We ran DFT (r2SCAN) on Ca2Cu15Ag2 (space group R-3m) and found that its volumetric mass density is 7.75 g/cc, its ΔE vs. competing phases is 33 meV per atom, its cohesive energy (E_coh) is 3.64 eV/atom and its density of states at the Fermi energy is 0.30 per eV per atom.

We ran DFT (r2SCAN) on LiCuAs (space group P4/nmm) and found that its volumetric mass density is 5.29 g/cc, its ΔE vs. competing phases is -17 meV per atom, its cohesive energy (E_coh) is 3.22 eV/atom and its density of states at the Fermi energy is 0.33 per eV per atom.

When Fe₅AlSi₂ (space group R3̄m) is calculated with DFT (r2SCAN), the volumetric mass density is 7.02 g/cc, the cohesive energy (E_coh) is 4.74 eV/atom and the density of states at the Fermi energy is 0.635 per eV per atom.

We ran r2SCAN+rVV10 on AuTaN2 (space group R-3m) and found that its volumetric mass density is 12.72 g/cc, its ΔE vs. competing phases is 247 meV per atom and its cohesive energy (E_coh) is 6.03 eV/atom.